Compound & Space group & Functional & Result \\
\hline
monoclinic FeMn$_{2}$GeC & C2/m & r2SCAN meta-GGA & energy above hull 69 meV/atom; cohesive energy 4.57 eV/atom; states at Fermi level 0.38 per eV per atom; unenhanced Sommerfeld coefficient 4.45 mJ/(mol K²); density 6.78 g/cm³ \\
monoclinic Al$_{3}$Pd$_{2}$Ca$_{4}$ & C2/m & r2SCAN meta-GGA & energy above hull 59 meV/atom; cohesive energy 3.56 eV/atom; states at Fermi level 0.53 per eV per atom; unenhanced Sommerfeld coefficient 11.25 mJ/(mol K²); density 3.42 g/cm³ \\
orthorhombic AlZnFe$_{6}$ & Amm2 & r2SCAN meta-GGA & energy above hull 43 meV/atom; cohesive energy 4.20 eV/atom; states at Fermi level 0.51 per eV per atom; unenhanced Sommerfeld coefficient 9.60 mJ/(mol K²); density 7.28 g/cm³ \\
monoclinic LaCa$_{2}$SrS$_{4}$ & P2/m & r2SCAN meta-GGA & energy above hull 52 meV/atom; cohesive energy 5.12 eV/atom; states at Fermi level 0.26 per eV per atom; unenhanced Sommerfeld coefficient 4.80 mJ/(mol K²); density 3.66 g/cm³ \\
orthorhombic Pt$_{2}$Fe & Cmcm & r2SCAN meta-GGA & energy above hull 16 meV/atom; cohesive energy 5.64 eV/atom; states at Fermi level 0.65 per eV per atom; unenhanced Sommerfeld coefficient 4.56 mJ/(mol K²); density 17.08 g/cm³; formation energy with spin-orbit coupling -0.277 eV/atom \\
tetragonal Eu$_{2}$CaAsCl$_{3}$ & P4/mmm & r²SCAN+rVV10 & energy above hull 28 meV/atom; cohesive energy 4.33 eV/atom; states at Fermi level 0.06 per eV per atom; unenhanced Sommerfeld coefficient 0.98 mJ/(mol K²); density 4.34 g/cm³ \\
cubic PtMo$_{6}$Ge & Pm$\bar{3}$ & r2SCAN meta-GGA & energy above hull 9 meV/atom; cohesive energy 5.57 eV/atom; states at Fermi level 0.46 per eV per atom; unenhanced Sommerfeld coefficient 8.72 mJ/(mol K²); density 11.46 g/cm³; formation energy with spin-orbit coupling -0.157 eV/atom \\
orthorhombic Zr$_{3}$Y & Pmmn & r2SCAN meta-GGA & energy above hull 77 meV/atom; cohesive energy 5.22 eV/atom; states at Fermi level 0.74 per eV per atom; unenhanced Sommerfeld coefficient 7.00 mJ/(mol K²); density 5.94 g/cm³ \\
tetragonal BiCuNi & P4/nmm & r2SCAN meta-GGA & energy above hull 100 meV/atom; cohesive energy 3.51 eV/atom; states at Fermi level 0.59 per eV per atom; unenhanced Sommerfeld coefficient 4.17 mJ/(mol K²); density 10.98 g/cm³; formation energy with spin-orbit coupling 0.145 eV/atom \\
monoclinic VPd$_{2}$Se$_{3}$ & P2$_{1}$/m & r²SCAN+rVV10 & energy above hull 180 meV/atom; cohesive energy 4.11 eV/atom; states at Fermi level 0.60 per eV per atom; unenhanced Sommerfeld coefficient 8.46 mJ/(mol K²); density 7.07 g/cm³ \\
monoclinic SnCuGeTe$_{3}$ & P2$_{1}$/m & r²SCAN+rVV10 & energy above hull 79 meV/atom; cohesive energy 3.28 eV/atom; states at Fermi level 0.47 per eV per atom; unenhanced Sommerfeld coefficient 6.72 mJ/(mol K²); density 6.51 g/cm³; formation energy with spin-orbit coupling -0.078 eV/atom \\
ScUTe3 & Cmcm & r²SCAN+rVV10 & energy above hull 0.0 meV/atom; cohesive energy 4.83 eV/atom; states at Fermi level 0.14 per eV per atom; unenhanced Sommerfeld coefficient 1.70 mJ/(mol K²); density 7.39 g/cm³; formation energy with spin-orbit coupling -1.255 eV/atom \\
TiMo8 & C2/m & r2SCAN meta-GGA & energy above hull 0.0 meV/atom; cohesive energy 5.61 eV/atom; states at Fermi level 0.53 per eV per atom; unenhanced Sommerfeld coefficient 11.16 mJ/(mol K²); density 9.63 g/cm³ \\
hexagonal BiY$_{4}$As$_{3}$ & P6$_{3}$/mmc & r²SCAN+rVV10 & energy above hull 23 meV/atom; cohesive energy 5.27 eV/atom; states at Fermi level 0.20 per eV per atom; unenhanced Sommerfeld coefficient 3.76 mJ/(mol K²); density 6.29 g/cm³; formation energy with spin-orbit coupling -1.636 eV/atom \\
orthorhombic Ni$_{3}$Ba$_{2}$Ge$_{2}$ & Pmma & r2SCAN meta-GGA & energy above hull 93 meV/atom; cohesive energy 4.06 eV/atom; states at Fermi level 0.61 per eV per atom; unenhanced Sommerfeld coefficient 10.08 mJ/(mol K²); density 6.63 g/cm³ \\
orthorhombic In$_{9}$Fe$_{4}$Sc$_{11}$ & Cmmm & r2SCAN meta-GGA & energy above hull 56 meV/atom; cohesive energy 3.92 eV/atom; states at Fermi level 0.47 per eV per atom; unenhanced Sommerfeld coefficient 26.4 mJ/(mol K²); density 5.95 g/cm³ \\